First-principles data

* AlNiYb in No. 189: r²SCAN g(E_F) 1.10 per eV per atom
* Si3C in P-4m2: r²SCAN g(E_F) 0.073 per eV per atom